| crystal | symmetry | system | functional | remark | result |
|---|---|---|---|---|---|
| mercury indium bromide (HgInBr) | P4/nmm, No. 129 | - | r2SCAN+rVV10 | - | EFG tensor eigenvalue V$_{zz}$ for In -4.50 ×10²¹ V/m²; indium electric field gradient (EFG) asymmetry parameter 0.00; In quadrupolar coupling constant C$_Q$ (absolute value) 84.0 MHz; In NQR frequency ν$_{NQR}$ (highest line) 14.0 MHz; EFG tensor eigenvalue V$_{zz}$ for Br -2.16 ×10²¹ V/m²; bromine electric field gradient (EFG) asymmetry parameter 0.00 |
| AgIn2SbTe2 | I-4m2 | - | r2SCAN with spin–orbit coupling | The undoped crystal's own electrons and holes change the coefficient by 10 μV/K or more up to 10¹⁹ per cm³ at 300 K, up to 10¹⁹ at 600 K and up to 10²⁰ at 900 K, and the second set's often at heavier doping and lower temperature too. Those values, of which some even have their sign reversed, hang on the gap, and on giving electrons and holes the same relaxation time. r2SCAN usually makes a gap too narrow. HSE06 gives these bands a gap of 0.28 eV | undoped Seebeck coefficient at 900 K in the density-of-states scattering model -36 uV/K |
| strontium tungsten nitride (SrWN$_3$) | P1, No. 1 | - | r2SCAN meta-GGA | - | average longitudinal optical (LO) phonon energy 56 meV |
| indium tin telluride (InSnTe) | R$\bar{3}$m, No. 166 | - | r2SCAN+rVV10 | - | shear modulus 15 GPa; Young's modulus 38 GPa |
| ScGaAl | P63/mmc | - | r2SCAN meta-GGA | - | absorption cross section per particle volume (C$_{abs}$/V) for a small sphere immersed in water, 400 to 700 nm 12 μm²/μm³; absorption cross section per particle volume (C$_{abs}$/V) for a small sphere immersed in water, 700 to 1350 nm 4.6 μm²/μm³ |
| KPt2S3 | R-3m | Br on S's site, in the growth that favours it most | r2SCAN with HSE06 band edges | - | defect formation energy at mid-gap 2.20 eV |
| Hf$_2$MoSe$_4$Te$_2$ | P$\bar{6}$m2, No. 187 | - | r2SCAN+rVV10 | - | volume 26.0 Å³/atom |
| TiPtSSe3 | Pm | - | BEEF-vdW | without LO-TO splitting | maximum zone-center phonon frequency (no LO-TO splitting) 401 cm⁻¹ |
| potassium neptunium plutonium sulfide (K$_4$NpPu$_3$S$_8$) | R$\bar{3}$m, No. 166 | - | r2SCAN+rVV10 | - | ΔE$_f$ -1.97 eV per atom |
| HfVCS | P$\bar{6}$m2, No. 187 | - | r2SCAN+SOC | - | mean density of states in a window of roughly ±0.2 eV centred on E$_F$ 0.436 states/eV per atom |
| PdGa$_2$Al$_8$ intermetallic | C2/m, No. 12 | - | r2SCAN meta-GGA | - | avg. Bader charge (Pd) -1.92 e; avg. Bader charge (Ga) -0.75 e; avg. Bader charge (Al) 0.43 e |
| ZrMnFe intermetallic | Amm2, No. 38 | - | r2SCAN meta-GGA | - | shear modulus 76.3 GPa; Young's modulus 185 GPa; ν 0.21; mass per unit volume 7.15 g/cm^3; B 107 GPa; elastic anisotropy (universal index) 0.02 |
| Pb$_2$Ge(SeO$_3$)$_4$ | P2$_1$/c, No. 14 | calculated at 600 K | r2SCAN meta-GGA | - | median free path of the heat carriers 12 nm; median heat-carrier speed 1.8 km/s; median relaxation time τ of the heat carriers 5.6 ps |
| Zn(IO$_3$)(OH) | Cc, No. 9 | - | r2SCAN+rVV10 | - | exfoliation energy without layer relaxation 45.7 meV/Å²; bulk interlayer spacing 5.61 angstrom; shortest interlayer contact distance d$_{min}$ 2.83 angstrom |
| Na$_3$MoO$_3$F$_3$ | R3, No. 146 | -4.5% biaxial strain in (0001), no Poisson relaxation | r2SCAN meta-GGA | - | frequency of the lowest Γ-point optical mode (negative values denote imaginary frequencies) 142.6 cm⁻¹; average ε$_∞$ 2.539; directionally averaged long-wavelength refractive index 1.593; signed birefringence (n$_ε$ − n$_ω$) -0.097 |
| hafnium selenide (Hf$_5$Se$_4$) | I4/m, No. 87 | - | HSE06 hybrid DFT | - | theoretical band gap 0.00 eV |
| francium rubidium ytterbium chloride (Fr$_2$RbYbCl$_6$) | Fm$\bar{3}$m, No. 225 | - | r2SCAN+rVV10 | - | absolute value of the spin moment μ$_S$ at the Yb site (SOC included) 0.82 μ_B; spin contribution to the total magnetic moment with SOC 0.91 μB per formula unit |
| sodium cobalt oxide (Na$_4$CoO$_4$) | P$\bar{1}$, No. 2 | - | HSE06 hybrid DFT | - | electronic part of the relative permittivity (ε$_{el}$) 3.04; refractive index (RI) 1.74; birefringence δ 0.033; reflectivity below the band gap 0.073; electronic polarizability 11.7 Å³ per formula unit |
| calcium niobium tin germanide (Ca$_2$Nb$_2$SnGe) | Cmcm, No. 63 | uniaxially strained by +1% along [010], zero transverse strain | HSE06 hybrid DFT | - | theoretical band gap 0.00 eV |
| iridium nickel silicide (Ir$_2$NiSi$_2$) | P3m1, No. 156 | - | PET-OMat-S (machine-learned potential) | - | VRH shear modulus G 25.88 GPa; Young's modulus E in the Hill approximation 74.09 GPa; elastic stiffness c11 186.6 GPa; elastic stiffness c12 162.7 GPa; elastic stiffness c13 178.9 GPa; elastic stiffness c33 268.4 GPa |
| orthorhombic LaYbO$_3$ | Pnma, No. 62 | - | r2SCAN meta-GGA | - | conduction-band effective mass 25.00 mₑ |
| Tl$_2$HfI$_5$Cl | I4mm, No. 107 | - | r2SCAN+rVV10 | - | mean atoms-in-molecules (AIM) basin volume for Tl 35.5 Å3; mean atoms-in-molecules (AIM) basin volume for Hf 13.3 Å3; mean atoms-in-molecules (AIM) basin volume for I 44.8 Å3; mean atoms-in-molecules (AIM) basin volume for Cl 33.1 Å3 |
| sodium calcium aluminum antimonide (Na$_3$Ca$_3$AlSb$_4$) | P6$_3$mc, No. 186 | (10$\bar{1}$0) surface | r2SCAN+rVV10 | - | surface ionization potential 2.81 eV |
| Y$_3$NiIn$_3$Sn$_2$ intermetallic | P$\bar{6}$2m, No. 189 | - | r2SCAN meta-GGA | - | EFG tensor eigenvalue V$_{zz}$ for In -11.1 ×10²¹ V/m²; indium electric field gradient (EFG) asymmetry parameter 0.42; In quadrupolar coupling constant C$_Q$ (absolute value) 206 MHz; In NQR frequency ν$_{NQR}$ (highest line) 33.9 MHz; EFG tensor eigenvalue V$_{zz}$ for Sn -15.7 ×10²¹ V/m²; tin electric field gradient (EFG) asymmetry parameter 0.01 |
| Co$_6$ZnGaSn$_4$ intermetallic | P6/mmm, No. 191 | - | PET-OMat-S (machine-learned potential) | without LO-TO splitting | maximum zone-center phonon frequency (no LO-TO splitting) 287 cm⁻¹ |
| Na$_2$(H$_2$SeO$_3$)(SeO$_4$)·H$_2$O | Cmc2$_1$, No. 36 | - | HSE06 hybrid DFT | - | theoretical band gap 6.32 eV |
| strontium calcium tin nitride (SrCaSn$_2$N$_4$) | P4mm, No. 99 | - | HSE06 hybrid DFT | - | ΔE$_f$ -0.22 eV per atom |
| Sb(0001)–BeO(10$\bar{1}$0) interface | - | - | r2SCAN+rVV10 with HSE06 band edges | - | Schottky barrier height for electrons 5.14 eV |
| Y$_2$Ir$_2$In$_3$ intermetallic | C2/m, No. 12 | - | r2SCAN meta-GGA | metallic, and in good metals electrons carry most of the heat | Pugh ratio (K/G) 2.49; longitudinal sound velocity 4.05 km/s; sound velocity v$_T$ (shear mode) 2.07 km/s; average elastic wave velocity v$_m$ 2.32 km/s; Debye temperature T$_D$ 248 K; κ$_{min}$ 0.59 W m-1 K-1 |
| cobalt palladium telluride (CoPd$_2$Te$_2$) | C2, No. 5 | double counting: fixed, bands: r2scan, kelvin: 600 | r2SCAN+DMFT at 600 K with a fixed double counting, paramagnetic | - | DMFT gap in the paramagnetic phase 0.0 eV; maximum persistent local moment μ$_{loc}$ (one Cartesian component, paramagnetic DMFT) 0.85 μ_B; maximum DMFT instantaneous local moment √⟨m_z²⟩ 1.61 μ_B |
| barium magnesium iron hydride (BaMg$_2$FeH$_8$) | P$\bar{3}$m1, No. 164 | - | r2SCAN meta-GGA | - | rms atomic displacement of barium per Cartesian direction at 0 K 0.038 angstrom; rms atomic displacement of magnesium per Cartesian direction at 0 K 0.057 angstrom; rms atomic displacement of iron per Cartesian direction at 0 K 0.040 angstrom; rms atomic displacement of hydrogen per Cartesian direction at 0 K 0.141 angstrom |
| ruthenium rhodium silicide (RuRhSi$_2$) | Cm, No. 8 | - | r2SCAN meta-GGA | - | imaginary part of the interband dielectric function at 0.5 eV 10; imaginary part of the interband dielectric function at 0.75 eV 20; imaginary part of the interband dielectric function at 1 eV 21; imaginary part of the interband dielectric function at 1.25 eV 16; imaginary part of the interband dielectric function at 1.5 eV 17; imaginary part of the interband dielectric function at 2 eV 14 |